DFT results

r²SCAN run on BiScTe2 (space group R-3m) finished: conventional cell volume (hexagonal axes, 12 atoms) = 363.6 Å³
r2SCAN+D3(BJ) run on titanium orthosilicate (space group I41/a) finished: volume of the conventional unit cell = 210.5 Å³, number of atoms in the cell = 24, volume per atom = 8.772 Å³
GGA-PBEsol run on Cu4Zn2Si2TeSe7 (space group P1) finished: cell volume V (16 atoms) = 342.9 Å³
GGA-PBEsol run on lunar caustic (space group P21212) finished: volume of the unit cell (10 atoms) = 127.8 Å³
GGA-PBEsol run on NNbTa (space group P3m1) finished: unit-cell volume = 39.95 Å³, number of formula units Z = 1, volume per atom = 13.32 Å³
GGA-PBEsol run on aluminium diboride (space group P6/mmm) finished: unit cell volume = 25.34 Å³, number of formula units Z = 1, volume per atom = 8.446 Å³
r²SCAN run on P4Ta (space group C2/c) finished: unit cell volume (Z = 4) = 345.5 Å³
r²SCAN run on BaGaKMgSe4 (space group I-4) finished: unit cell volume = 465.1 Å³, number of atoms in the cell = 16
r²SCAN run on AsHf4N4Te (space group P2/c) finished: unit-cell volume (Z = 2) = 314.8 Å³, volume per atom = 15.74 Å³
r2SCAN+rVV10 run on ThCr2Si2-type Pd2Sb2Sr finished: unit cell volume (Z = 2) = 234.3 Å³
BEEF-vdW run on S4Sr5Te (space group I4/m) finished: unit cell volume = 607.7 Å³, number of atoms in the cell = 20
r²SCAN run on Ga5PtRh4 (space group P4/mmm) finished: cell volume V = 138.2 Å³, number of formula units Z = 1
LAK run on Al2PtRh (space group P4/mmm) finished: volume of the conventional unit cell = 56.30 Å³, number of formula units Z = 1
GGA-PBEsol run on HfSi2Zr (space group P21/m) finished: unit cell volume = 135.8 Å³, number of formula units Z = 2
GGA-PBEsol run on GaAl2As3 (space group P3m1) finished: unit cell volume (6 atoms) = 136.7 Å³
r²SCAN run on NaTl (space group Fd-3m) finished: volume of the unit cell = 420.0 Å³, number of atoms in the cell = 16
PET-MAD-S 1.6 (machine-learned potential) run on Na8InHg3Pb4 (space group P-6m2) finished: unit-cell volume (Z = 1) = 466.6 Å³
GGA-PBEsol run on KAgMnCl6 (space group P312) finished: cell volume V = 244.8 Å³, number of formula units Z = 1
r2SCAN+rVV10 run on AgBr24Cl12Sr12Tl11 (space group Cm) finished: volume of the conventional unit cell (120 atoms) = 3938 Å³
r²SCAN run on copper zinc silicon selenide (space group Pmn21) finished: cell volume (Z = 2) = 338.1 Å³
r2SCAN+rVV10 run on stannite-type AZTS finished: volume of the unit cell (16 atoms) = 361.0 Å³
MACE-MPA-0 (machine-learned potential) run on La2NiSiS6 (space group P4/mmm) finished: conventional cell volume = 194.3 Å³, number of formula units Z = 1
r²SCAN run on SrMgO2 (space group I41/amd) finished: unit cell volume = 216.7 Å³, number of formula units Z = 4, volume per atom = 13.54 Å³
PET-OMat-S (machine-learned potential) run on Cd8S7Se (space group P3m1) finished: cell volume V = 425.5 Å³, number of formula units Z = 1
PBEsol+D3(BJ) run on Ga4Te2SeS (space group P3m1) finished: cell volume V = 199.7 Å³, number of formula units Z = 1
r2SCAN+U run on F2MnO8P2V (space group P-1) finished: volume of the conventional unit cell (Z = 1) = 166.5 Å³
r²SCAN run on AgBeNaSe4Si (space group I-4) finished: cell volume (Z = 2) = 367.1 Å³, volume per atom = 22.94 Å³
MACE-MPA-0 (machine-learned potential) run on CoCuNbRh (space group F-43m) finished: unit cell volume (16 atoms) = 220.4 Å³
GGA-PBEsol run on potassium metatantalate (space group C2/m) finished: unit-cell volume (Z = 8) = 628.5 Å³
r2SCAN+rVV10 run on C11H9F2NO2 (space group P-1) finished: cell volume (50 atoms) = 463.5 Å³
r²SCAN run on Ba4InNbO8 (space group Cmmm) finished: cell volume V (Z = 2) = 463.7 Å³, volume per atom = 16.56 Å³
HSE run on Li2GeSTe2 (space group P3m1) finished: unit-cell volume = 128.3 Å³, number of atoms in the cell = 6